DFT results

Formula	Symmetry	Theory	Remark	Result
Sb4TeSe	P-3m1, No. 164	SevenNet-0 (machine-learned potential)	-	cell volume (12 atoms) 374.2 Å³; volume per atom 31.18 Å³
Cd3Ga3Bi3SeS2	Cm	PBEsol	-	cell volume (Z = 2) 688.1 Å³; volume per atom 28.67 Å³
CaYAuTe3	Cmcm, No. 63	PBEsol	-	cell volume 670.1 Å³; number of formula units Z 4; volume per atom 27.92 Å³
Np2AgAu3Ge4	P-4m2	r²SCAN	-	cell volume (Z = 1) 201.9 Å³; volume per atom 20.19 Å³
WC	P63mc	PBEsol	-	cell volume 99.51 Å³; number of atoms in the cell 8
fcc K	-	PBEsol	doubtful	cell volume 284.1 Å³; number of atoms in the cell 4
AgBSe2	C2/c	r2SCAN+rVV10	doubtful: it relaxed to a cell whose proportions differ from the given one's by over 8%	cell volume (16 atoms) 314.9 Å³
MgCdGe2O6	R3, No. 146	PBE	-	cell volume (hexagonal axes) 328.1 Å³; number of formula units Z 3